Computed values

| crystal | theory | specific interfacial energy [J/m²] |
|---|---|---|
| Ga2AsP(001)–Cr interface | r²SCAN | 1.51 |
| Si(100)–VIr3 interface | r²SCAN | -0.19 |
| Ga2AsSb(110)–WSi2 interface | r²SCAN | 1.73 |
| InP(100)–PtSi interface | r²SCAN | 0.736 |
| Pt3Sn on GaP(001) | r²SCAN | 0.37 |
| PtSn on α-Ga2O3(0001) | r²SCAN | 1.27 |
| AlN(0001)–LaZn interface | r²SCAN | 1.20 |
| BAs(001)–V interface | r²SCAN | 0.56 |